r2SCAN+rVV10 run on K2SnBi [Pbcm, No. 57] finished: d_NN(Sn–Bi) = 3.04 Å, d_NN(K–Bi) = 3.56 Å
r²SCAN run on La3RhGa2 [Pnma, No. 62] finished: average volume per atom = 27 Å^3/atom
r2SCAN+SOC run on AgAl7 [Pmmm, No. 47] finished: average volume per atom = 16 Å^3/atom
r2SCAN+rVV10 run on Cs2AgPdBr5 [P4/mmm] finished: mean Bader basin volume V_Bader of Cs = 38.2 Å³, mean Bader basin volume V_Bader of Ag = 19.2 Å³, mean Bader basin volume V_Bader of Pd = 24.7 Å³, mean Bader basin volume V_Bader of Br = 35.1 Å³
r2SCAN with HSE06 band edges run on Sr2MgTeO6 [C2/m], Sb on Te's site (remark: further charges may be stable) finished: zero-phonon line for electron capture in charge state 0 = 3.44 eV, relaxation energy E_rel (electron capture, initial charge 0) = 1.28 eV, mean phonon energy ħω for electron capture at q = 0 = 51 meV, lower bound on the HR factor for electron capture at charge 0 = 24.9, classical barrier for electron capture by multiphonon emission at a center of charge 0 = 0.90 eV, luminescence peak if a centre of charge 0 captures an electron radiatively = 2.15 eV
r²SCAN run on SrZnIn [P-6m2, No. 187] finished: 4d-projected local density of states at the Fermi level per eV per strontium atom = 0.56, 3d-projected local density of states at the Fermi level per eV per zinc atom = 0.006, 5s-projected local density of states at the Fermi level per eV per indium atom = 0.016, 5p-projected local density of states at the Fermi level per eV per indium atom = 0.50
r²SCAN run on Sr2ZnIn [Fm-3m, No. 225] finished: imaginary part of the interband dielectric function at 0.5 eV = 31, imaginary part of the interband dielectric function at 0.75 eV = 24, imaginary part of the interband dielectric function at 1 eV = 16, imaginary part of the interband dielectric function at 1.25 eV = 17, imaginary part of the interband dielectric function at 1.5 eV = 13, imaginary part of the interband dielectric function at 2 eV = 14
r²SCAN run on Gd4Zr3O12 [P-1, No. 2] finished: modulus of rigidity (G) = 77.5 GPa, Young's modulus = 201 GPa, Poisson's ratio σ = 0.30, crystal density = 6.99 g/cm^3, hydrostatic bulk modulus = 165 GPa, Ranganathan–Ostoja-Starzewski anisotropy index = 0.22
r²SCAN run on Y3Co2Sn7 [Cmmm, No. 65] finished: crystal density = 7.33 g/cm^3
r²SCAN run on V3Mo4 [R-3, No. 148] finished: V 3d orbital occupancy per atom = 3.9, normalized first moment of the occupied V 3d projected density of states about E_F = -1.65 eV, Mo 4d orbital occupancy per atom = 5.3, normalized first moment of the occupied Mo 4d projected density of states about E_F = -2.31 eV
r2SCAN with HSE06 band edges run on BaIn2O4 [P21/c, No. 14], K atom occupying a Ba lattice site, 4e (0.08, 0.24, 0.44) finished: (-/0) charge transition level above the VBM = 0.72 eV, (-/0) charge transition level below the CBM = 1.99 eV
HSE06 run on Cd3Te2S [Cmc21, No. 36] finished: minimum vertical separation between the two lowest conduction bands near the CBM (HSE06, up to 5 eV) = 0.97 eV, HSE06 max(⟨m_e*⟩, ⟨m_h*⟩) = 0.92 m_e